First-principles data

With r2SCAN+rVV10 with HSE06 band edges, we obtain for the InSe(0001) [P-6m2]/CaMg2N2(0001) interface a valence offset (film less substrate) of -0.78 eV and a conduction offset (film less substrate) of -2.99 eV.